Calculations on Tb on Sn's site in BeSnAsP [I212121] with r2SCAN with HSE06 band edges (remark: 4f levels left out) yield a transition level above valence band (0/-1) of 0.03 eV and a transition level below conduction band (0/-1) of 1.35 eV.